formula, symmetry, system, functional, remark, result, measured
MgPd3Sn4Sr2, "P-4m2, No. 115", -, r²SCAN, "metallic, and in good metals electrons carry most of the heat", bulk over shear modulus 2.95; longitudinal sound speed 3.84 km/s; transverse sound speed 1.86 km/s; mean sound speed 2.09 km/s; Debye temperature 215 K; minimum lattice thermal conductivity 0.50 W/(m K), -
cubic CTi, -, "(111) face, top layer half a plane of C, then Ti", r²SCAN, -, work function 5.84 eV, work function 4.7 eV ((111) face)
Sm3TaO7, C2221, -, r²SCAN, -, vibrational free energy (50 K) 59 meV/atom; vibrational free energy (100 K) 57 meV/atom; vibrational free energy (200 K) 45 meV/atom; vibrational free energy (298 K) 26 meV/atom; vibrational free energy (600 K) -71 meV/atom; vibrational free energy (1000 K) -255 meV/atom, -
F8Sn3, "P2_1/c, No. 14", -, r²SCAN+rVV10, -, elastic constant (C44) 21.7 GPa; elastic constant (C55) 17.8 GPa; elastic constant (C66) 21.5 GPa; elastic constant (C15) -3.3 GPa; elastic constant (C25) -3.5 GPa; elastic constant (C35) -12.8 GPa, -
Bi2Fe2Ga2O9, Pbam, -, r²SCAN+U, -, computed least direct gap 2.18 eV; computed band gap with spin-orbit coupling 2.16 eV, -
La2Rh2Sb, "P4/mbm, No. 127", -, r²SCAN, -, unscreened plasma energy of free electrons 3.58 eV; least unscreened plasma energy over polarisations 2.94 eV; lowest plasmon 11.12 eV; sunlight absorbed by an opaque piece 45 %; daylight through a 10 nm film 24 %; width of hyperbolic range 0.00 eV, -
HgSn2Te6Zn3, "P3m1, No. 156", -, r²SCAN, -, density 5.641 g/cm³; mean distance to the nearest neighbour 2.766 Å; lattice constant a 4.408 Å; lattice constant c 24.48 Å; mean distance from the Sn site to its 4 nearest neighbours 3.108 Å, -
MoS7SeTa3, "R3m, No. 160", -, r²SCAN+rVV10, -, states at Fermi level with spin-orbit coupling 0.49 per eV per atom, -
WTc4, I4/m, (120) surface, r²SCAN, -, work function 4.24 eV, -
AsHHgO5Zn, "Pnma, No. 62", -, HSE, -, computed band gap 3.32 eV, -
RhPt3Zn4, P4/mmm, -, r²SCAN, -, lattice constant a 4.276 Å; lattice constant c 6.062 Å; density 14.23 g/cm³; mean distance to the nearest neighbour 2.613 Å; shortest distance from Zn to its first shell of neighbours 2.605 Å; longest distance from Zn to its first shell of neighbours 3.085 Å, -
enargite (AsCu3S4), -, "Mg_Cu, Wyckoff 2a (0, 0.16, 0), at the chemical potential limit that most favors the defect", r²SCAN with HSE06 band edges, further charges may be stable, formation energy with Fermi level in mid gap 0.90 eV, -